Formula; Method; Remark; Result
GaN:Mg (N_Mg = 10^18 cm⁻³, T_growth = 1050 °C, anion share = 1); our DFT code (r2SCAN); -; "Fermi level at 300 K 0.171 eV; thermal ionisation energy of the acceptor 0.218 eV"
ZnO doped to 10^15 cm⁻³ with lithium, grown at 950 °C in 10^0 bar of hydrogen with the anion chemical potential a fraction 1 of the way from the anion-poor to the anion-rich limit, and subsequently annealed at 950 °C; VASP (PBEsol with hybrid band edges); hydrogen from H2 or its compound with the anion, whichever gives it the lower chemical potential; "Fermi level at 300 K 1.42 eV; log10 of the compensating charge density in cm⁻³ 15; log₁₀(solubility/cm⁻³) 20.49; supersaturation Δμ -1.46 eV"